Simulation summary

Crystal; Symmetry; Functional; Remark; Result
LuZrO3F; R3m, No. 160; r²SCAN; -; "ρ_calc 7.94 g/cc; cohesive energy 7.10 eV atom⁻¹"
Pd48AsP15; Cm, No. 8; r²SCAN; -; "ρ_calc 9.96 g/cc; decomposition energy ΔEd (compound minus competing phases) 1 meV/atom; cohesive energy 4.41 eV atom⁻¹; DOS at EF 0.33 per eV per atom"
BaAg2As2; I4/mmm, No. 139; r²SCAN; -; ρ_calc 7.09 g/cc
CoGaSe3; C2/m, No. 12; r2SCAN+rVV10; -; "ρ_calc 6.18 g/cc; decomposition energy ΔEd (compound minus competing phases) 105 meV/atom; cohesive energy 3.64 eV atom⁻¹; DOS at EF 0.15 per eV per atom"
Nd3Ge2Si4N11; P4bm, No. 100; r²SCAN; -; "ρ_calc 5.42 g/cc; decomposition energy ΔEd (compound minus competing phases) 17 meV/atom"
Be2CON2; Pmc2_1, No. 26; r2SCAN+rVV10; -; "ρ_calc 2.85 g/cc; decomposition energy ΔEd (compound minus competing phases) 24 meV/atom; cohesive energy 6.07 eV atom⁻¹"
non-crystalline Ga0.05Ge0.23Se0.72; -; r2SCAN+rVV10; a learned potential made the glass; density d 4.11 g/cc
SrW2O7; P-1, No. 2; r²SCAN; -; "ρ_calc 6.50 g/cc; decomposition energy ΔEd (compound minus competing phases) 63 meV/atom; cohesive energy 6.36 eV atom⁻¹"
RuAl7; Cmmm, No. 65; r²SCAN; -; "ρ_calc 4.030 g/cc; average distance from each atom to its closest neighbor 2.721 Å; lattice parameter along the a axis 5.471 Å; cell parameter along the b axis 7.862 Å; length of lattice vector c 5.555 Å; mean bond length between the Ru site and its 12 nearest neighbours 2.753 Å"
a-Co0.74Cr0.05B0.21; -; r²SCAN; a learned potential made the glass; density d 8.21 g/cc
Y2BiGaO7; P-1, No. 2; r²SCAN; -; "ρ_calc 6.57 g/cc; cohesive energy 5.57 eV atom⁻¹"
β-Co2As2O7; C2/m; r2SCAN+U; -; "ρ_calc 4.80 g/cc; decomposition energy ΔEd (compound minus competing phases) 22 meV/atom"
non-crystalline Hf0.67Al0.33O1.835; -; r2SCAN+rVV10; a learned potential made the glass; "volumetric mass density 7.793 g/cc; Young's modulus 152.087 GPa; mean coordination of the cations 5.824; mean bond length 2.026 Å; formation energy relative to the pure elements -3.571 eV atom⁻¹"
BeGa2O4; Pnma; r²SCAN; -; "ρ_calc 5.59 g/cc; decomposition energy ΔEd (compound minus competing phases) 7 meV/atom; cohesive energy 5.31 eV atom⁻¹"
PdCu3Au4; P4/mmm, No. 123; r²SCAN; -; "ρ_calc 15.08 g/cc; decomposition energy ΔEd (compound minus competing phases) 9 meV/atom; cohesive energy 3.74 eV atom⁻¹; DOS at EF 0.29 per eV per atom"
non-crystalline Hf0.93Pb0.07O1.93; -; r2SCAN+rVV10; a learned potential made the glass; density d 9.44 g/cc